DFT results

At the PET-OMat-S (machine-learned potential) level, Cl1 F1 Sn1 [P4/nmm] shows a minimum optical phonon frequency ω_min at the Γ point (imaginary modes negative) of -71.98 cm⁻¹. According to a model fitted to full electron-phonon transport (PBEsol, on bands fitted to HSE06's, with spin-orbit coupling), sulvanite-type copper tantalum telluride (carriers: holes) has a p-type PF_max (averaged over directions, model fitted to full electron-phonon matrix elements) of 46 μW/(cm K²). According to r2SCAN meta-GGA, Cs3PrN2 [P-1] (remark: 4f moments left out) has a net magnetization of 0.00 μ_B/atom. According to r2SCAN meta-GGA, B1 Li1 Si2 [P4_2/nmc] has a magnitude of the B quadrupole coupling constant of 0.296 MHz and a frequency of the uppermost B NQR line of 0.149 MHz. According to r2SCAN meta-GGA, Ba2 Ge3 In1 [Cm] has a compression modulus of 43 GPa. According to r2SCAN+rVV10, the 121Sb Mössbauer spectrum of Y4SbTe2Se [P2/m] has an isomer shift (IS) at the Sb site relative to InSb of 1.74 mm/s, a Sb quadrupole coupling constant of 0.46 mm/s, a zz component of the Sb electric-field-gradient tensor in its principal axis system of -1.05 ×10²¹ V/m² and a quadrupole asymmetry parameter for antimony of 0.73. According to r2SCAN+U, CrAm2TaO6 [C2/m] has a product of resistivity and electron mean free path along the least favourable axis of 497 ×10⁻¹⁶ Ω m² and a current spin polarization of 100 %. According to GGA-PBEsol, monoclinic Ba2BiTaO6 (remark: without LO-TO splitting) has a highest optical phonon frequency at Γ of 761 cm⁻¹. According to HSE06 hybrid DFT, B4 O9 Sm2 [P-1] has a HSE06 lattice thermal conductivity in the a direction at 300 K from the phonon BTE of 5.22 W/mK, a bb component of the lattice thermal conductivity tensor at 300 K (BTE with HSE06 force constants) of 4.17 W/mK, a lattice thermal conductivity along the c axis at 300 K (BTE, HSE06) of 4.72 W/mK, a MFP below which phonons contribute 50% of κ_lat at 300 K (HSE06, BTE) of 54.3 nm, an average isotopically pure lattice thermal conductivity at 300 K (BTE, HSE06) of 4.63 W/mK and a fraction of the scattering of heat-carrying phonons arising from four-phonon (4ph) processes in an HSE06 Boltzmann transport calculation at 300 K of 4.4 %. At the r2SCAN + SOC level, mobile holes (h⁺) in aluminum niobate [C2/m] (remark: The holes are so heavy that they may hop rather than move in bands, which the calculation assumes) shows a thermopower at 300 K for a doping level of 1e+18 cm⁻³ of 722 μV K⁻¹, a thermopower at 300 K for a doping level of 1e+19 cm⁻³ of 524 μV K⁻¹, a thermopower at 300 K for a doping level of 1e+20 cm⁻³ of 326 μV K⁻¹ and a thermopower at 300 K for a doping level of 1e+21 cm⁻³ of 130 μV K⁻¹. According to r2SCAN meta-GGA, LiBa3Os2O9 [P63/mmc] has an avg. Bader charge (Li) of 0.92 e, an avg. Bader charge (Ba) of 1.63 e, an avg. Bader charge (Os) of 2.27 e and an avg. Bader charge (O) of -1.15 e. According to r2SCAN meta-GGA, Ca1 La2 Mg9 [R-3m] has a Ca 3d PDOS at E_F (states/eV/Ca atom) of 0.83, a La 5d PDOS at E_F (states/eV/La atom) of 1.82 and a La 4f PDOS at E_F (states/eV/La atom) of 0.14. According to optB88-vdW, Bi1 O12 Pb3 V3 [Cc] has a formation energy of -2.14 eV atom⁻¹. According to r2SCAN meta-GGA, PdAu2Ga3 [Pmc21] has a mass density of 11.71 g/cc, an energy relative to competing phases of 30 meV atom⁻¹, an energy of cohesion of 3.56 eV atom⁻¹ and a DOS(E_F) of 0.21 per eV per atom. At the r2SCAN meta-GGA level, Ga3 N1 O3 [R-3m] shows a mean Bader basin volume V_Bader of Ga of 7.8 Å3, a mean Bader basin volume V_Bader of O of 12.0 Å3 and a mean Bader basin volume V_Bader of N of 12.3 Å3. According to PBE+U, hercynite (iron aluminate) has a spin magnetic moment of Fe of 3.29 Bohr magnetons. According to HSE06 hybrid DFT, Ba2Ge [Fm-3m] has a theoretical VBM–CBM gap of 0.35 eV. According to HLE17, Br5 Cs2 Hf1 I1 [I4mm] (remark: doubtful) has a m_h* (harmonic average over directions) of 1.464 m0. At the r2SCAN+rVV10 level, C14H18Br4GeN2 [Cmce] shows an avg. Bader charge (N) of -1.39 e, an avg. Bader charge (H) of 0.07 e, an avg. Bader charge (Ge) of 1.73 e, an avg. Bader charge (C) of 0.14 e and an avg. Bader charge (Br) of -0.51 e. According to r2SCAN meta-GGA, Pd1 Rh1 Ru1 [P4/nmm] has a modulus of rigidity of 127 GPa, a modulus of elasticity in tension of 328 GPa, a Poisson's ratio (μ) of 0.29, a mass density of 12.2 g/cc, a bulk modulus of elasticity of 254 GPa and an elastic anisotropy (universal index) of 0.28. At the GGA-PBEsol level, KPt2P2 [I4/mmm] shows an electronic density of states near the Fermi level (within about 0.2 eV) of 0.433 states/eV per atom, a ħω_p (directional average) of 5.300 eV, a bare in-plane plasma frequency ω_p,ab of 6.442 eV, a bare c-axis plasma frequency ω_p,c of 1.135 eV, a ⟨ρλ⟩ (orientational average) of 12.76 10⁻¹⁶ Ω m² and a resistivity–mean free path product in the basal plane of 8.634 10⁻¹⁶ Ω m². At the r2SCAN meta-GGA level, Al5 Ni1 Pt4 [P4/mmm] shows a formation energy of -0.92 eV atom⁻¹. According to r2SCAN+rVV10, Al8 O14 Si1 [Pmc2_1] has a MFP below which phonons contribute 50% of κ_lat at 300 K (r²SCAN, BTE) of 25.7 nm and a r2SCAN BTE 4ph share of heat-carrying phonon scattering at T = 300 K of 4.1 %. According to r2SCAN meta-GGA, Ba2 Si1 Zn2 [C2/m] has a 44 component of the elastic stiffness tensor in Voigt notation of 21.4 GPa, a 55 component of the elastic stiffness tensor in Voigt notation of 16.7 GPa, a 66 component of the elastic stiffness tensor in Voigt notation of 15.7 GPa, a 15 component of the elastic stiffness tensor in Voigt notation of -3.3 GPa, a 25 component of the elastic stiffness tensor in Voigt notation of 3.2 GPa and a 35 component of the elastic stiffness tensor in Voigt notation of -2.6 GPa. At the r2SCAN + SOC level, AgVO3 [P21/m] shows an energy separation of the spin-split valence bands of 0.00 meV, a spin-splitting coefficient α_VB of 0.00 eV Å, a magnitude of the conduction-band spin splitting of 0.00 meV and a SOC-induced spin-splitting parameter α (conduction band) of 0.00 eV Å. At the r2SCAN+rVV10 level, Fr2LiAcCl6 [Fm-3m] shows an E(VB) − E(VB−1) of 0.00 eV. At the r2SCAN + SOC level, Br1 Ga3 Ge3 Na4 O12 [P-43n] shows an energy separation of the spin-split valence bands of 0.00 meV and a magnitude of the conduction-band spin splitting of 0.00 meV. According to PET-OMat-S (machine-learned potential), Gd1 Na1 Se2 [R-3m] has a compression modulus of 38 GPa. At the HSE06 hybrid DFT level, potassium phosphide [P6_3/mmc] shows an electronic dielectric constant of 5.57, a n of 2.36, a refractive index anisotropy (Δn) of 0.146, a sub-gap reflectivity R of 0.164 and an α_el of 19.7 Å³ per formula unit. At the r2SCAN + SOC level, B9 Mg1 N1 [R-3m] shows a Seebeck coefficient α at 900 K without doping of -299 μV K⁻¹. According to HSE06 hybrid DFT, the Te vacancy in smirnite (Bi2O2(TeO3)) (remark: further charges may be stable) has an E(2+/1+) - E_VBM of 1.26 eV, an E_CBM - E(2+/1+) of 1.88 eV, an E(1+/1-) - E_VBM of 1.54 eV, an E_CBM - E(1+/1-) of 1.60 eV, an E(1-/4-) - E_VBM of 1.70 eV and an E_CBM - E(1-/4-) of 1.44 eV. At the GGA-PBEsol level, Br1 Cl5 Cs2 Sn1 [I4mm] (remark: without LO-TO splitting) shows a highest optical phonon frequency at Γ of 291 cm⁻¹.